Computed values

- ScV2C2 in R-3m, rhombohedral, (10-14)-oriented surface: DFT-r2SCAN specific surface energy 1.89 J/m^2
- ordered Cd0.75Zn0.25O in Cmmm, orthorhombic, (100)-oriented surface: DFT-r2SCAN specific surface energy 0.79 J/m^2
- ordered Sn0.4Ge0.6Te in R3m, rhombohedral, (11-20)-oriented surface: r2SCAN+rVV10 specific surface energy 0.44 J/m^2
- cesium nickel bromide in P63/mmc, hexagonal, (11-20)-oriented surface, 14.8 Å film: DFT (LDA) (remark: doubtful: it includes the strain energy of another functional's geometry) specific surface energy 0.22 J/m^2
- BaMg2OsH8 in P42/mmc, (001) surface, ending in half a plane of BaH2 over H: DFT-r2SCAN specific surface energy 0.60 J/m^2
- In2Bi in P63/mmc, hexagonal, (0001)-oriented surface: r2SCAN+rVV10 specific surface energy 0.50 J/m^2
- Li2NiIn in F-43m, (110) surface, 10.8 Å film: DFT-r2SCAN specific surface energy 0.95 J/m^2
- Na3Au2Sn in Fmm2, (001) surface: DFT-r2SCAN specific surface energy 0.44 J/m^2
- Ni2Sn in P63/mmc, hexagonal, (0001)-oriented surface, no spin: r2SCAN+rVV10 (remark: perhaps lowered by a distortion) specific surface energy 1.44 J/m^2
- high-temperature Ru2Ge3, (102)-oriented surface: DFT-r2SCAN (remark: may be polar) specific surface energy 1.57 J/m^2
- ZrPo in P63/mmc, (10-10) surface, 13.0 Å film: DFT-PBEsol specific surface energy 0.70 J/m^2
- Au2Ag3Cu2 in Cmmm, orthorhombic, (100)-oriented surface, 10.2 Å film: EAM (force field) specific surface energy 1.12 J/m^2